Calculated properties

compound  space group  system  theory  remark  result  measured
ScGe3  Pm-3m, #221  -  r2SCAN  -  root-mean-square Fermi velocity 10.05 10⁵ m/s; plasma frequency along a 8.58 eV; plasma frequency along b 8.58 eV; plasma frequency along c 8.58 eV  -
LaY2In  Imm2  -  r2SCAN  -  mean Bader basin volume (La) 31.7 Å³; mean Bader basin volume (Y) 25.9 Å³; mean Bader basin volume (In) 42.3 Å³  -
La2Rh4IrB4  Fmmm, #69  -  r2SCAN  -  states at Fermi level with spin-orbit coupling 0.34 per eV per atom; cohesive energy with spin-orbit coupling 6.22 eV/atom  -
ilmenite-type ZnSnO3  -  -  r²SCAN shifted to the HSE06 gap  -  refractive index at long wavelengths 1.97; electronic permittivity 3.87; refractive index at 589 nm 2.01; birefringence at long wavelengths 0.043; birefringence at 589 nm 0.043; Abbe number 31  -
Cu2AgAlS4  I-42m  -  LDA  -  calculated band gap 0.00 eV  -
MgCdZn2Se4  Pmm2, #25  -  TASK  -  hole mass (harmonic mean over directions) 0.501 m_e  -
r-BS  R-3m, #166  -  r²SCAN+rVV10  -  mean electron mass 0.45 m_e  -
In3Al2N4Sb  Imm2, #44  -  HSE06  -  density of states within about 0.2 eV of the Fermi level 0.109 states/eV per atom  -
PrAu2In  Fm-3m, #225  -  r2SCAN  -  unscreened plasma energy of free electrons 5.68 eV; lowest plasmon 11.98 eV; plasmonic quality −ε1/ε2 at 633 nm 1.4; sunlight absorbed by an opaque piece 31 %; daylight through a 10 nm film 41 %; mean interband ε2 from 800 to 2500 nm 48  -
ScV2  I4/mmm, #139  -  r2SCAN  -  mean Bader basin volume (Sc) 12.8 Å³; mean Bader basin volume (V) 19.7 Å³  -
Cs2Au3Br  P-3m1  (11-24) surface  r²SCAN+rVV10  -  surface energy 0.43 J/m2  -
Ca3AgZn2  P4/mmm, #123  -  r2SCAN  -  mean Bader charge (Ca) 1.30 e; mean Bader charge (Ag) -1.32 e; mean Bader charge (Zn) -1.30 e  -
TiO(SO4)  Pnma, #62  hole-type charge carriers  r²SCAN + spin-orbit coupling  -  highest power factor over relaxation time (300 K) 17 ×10¹⁰ W/(m K² s); highest power factor over relaxation time (600 K) 25 ×10¹⁰ W/(m K² s); highest power factor over relaxation time (900 K) 29 ×10¹⁰ W/(m K² s)  -
Ba4Fe2S4I5  I4/m, #87  -  r²SCAN+rVV10 shifted to the HSE06 gap  -  calculated onset above band gap 0.29 eV; onset of direct absorption at 10 per μm 3.14 eV; direct absorption at 589 nm 0.00 per μm; efficiency of an ideal solar cell 0.5 μm thick by direct absorption 8.1 %  -
CrVW2O8  Cmmm, #65  -  r²SCAN+U  -  net moment 0.58 μB/atom  -
Cs4PuCl7  C2/m, #12  -  r²SCAN+rVV10  -  magnetisation 0.12 T  -
KCuZrS3  Cmcm, #63  -  r2SCAN  -  lattice thermal conductivity in its best direction at 300 K by the Boltzmann equation in r2SCAN 4.01 W/(m K)  -
TiNiCu2  P21/m  -  PBEsol  without LO-TO splitting  top optical phonon 289 cm-1  -
Ca2Ti3O8  C2/m, #12  (100) slab, terminated by Ca over 4 O, from the bulk band edges  HSE06  -  surface electron affinity 0.08 eV  -
Ni7GaAs2Te2  I4/mmm, #139  -  r2SCAN  -  plasma frequency 4.67 eV; rms Fermi velocity 6.21 ×10⁵ m/s; resistivity times mean free path 15.1 ×10⁻¹⁶ Ω m²; lowest plasma frequency 1.55 eV; highest plasma frequency 5.61 eV; resistivity times mean free path along best axis 10.7 ×10⁻¹⁶ Ω m²  -
Cd(H2PO3)2·H2O  P-1  holes  HSE06 + spin-orbit coupling  -  highest power factor over relaxation time (300 K) 10 ×10¹⁰ W/(m K² s); highest power factor over relaxation time (600 K) 15 ×10¹⁰ W/(m K² s); highest power factor over relaxation time (900 K) 17 ×10¹⁰ W/(m K² s)  -
Ga2O3  Pbcn  -1% biaxial strain in the (100) plane  PBEsol  -  static permittivity 16.8  unstrained Ga2O3 (β, monoclinic, C2/m): static permittivity = 10
In2GeTe  I-42d  (101) surface, ending in half a plane of In over Te  r²SCAN+rVV10  -  outer atoms move out from slab middle (In) -1.14 Å  -
EuHgSn  P6_3mc, #186  -  r2SCAN  -  mean on site force constant (Eu) 64 N/m; mean on site force constant (Hg) 63 N/m; mean on site force constant (Sn) 87 N/m  -
Pd9Pb  Cmmm  u: 4.5, double counting: fixed, bands: r2scan, kelvin: 600  r²SCAN+DMFT at 600 K with U = 4.5 eV and a fixed double counting  -  magnetic ions' share of the states at the poorer edge of the gap by DMFT, taken as 0 if there is no gap or a wide band sets it 0.00 %  -
Rb2PbUS4  P2/m, #10  -  HSE06  -  calculated least direct gap 2.58 eV  -
Ca4AsSe2Cl  I4/mmm, #139  -  PBE0  -  calculated band gap 2.99 eV  -
ordered Sn0.75Ge0.25S2  P1, #1  -  DD-PBE0  -  calculated band gap 3.05 eV  -
Ba2Ag2Sn  Immm, #71  spin-orbit: if heavy  Ziman's formula (on r²SCAN's electron-phonon coupling, with PBEsol's spin-orbit correction)  -  rise of the phonon-limited resistivity with temperature at 300 K in r2SCAN, with any correction for spin-orbit coupling 0.339 % per K  -
Ti4Fe7Ge6  Im-3m  -  r2SCAN  -  log moment slope with log volume 1.79; hydrostatic bulk modulus 128 GPa  -
Ac2NI2Cl  Ibam, #72  at 300 K  r²SCAN+rVV10  -  lattice thermal conductivity (a) 1.1 W/(m K); lattice thermal conductivity (b) 0.68 W/(m K); lattice thermal conductivity (c) 2.8 W/(m K)  -
Ca2NAt  R-3m, #166  -  r2SCAN  -  mean phonon frequency (Ca) 184 cm-1; mean phonon frequency (N) 318 cm-1; mean phonon frequency (At) 68 cm-1  -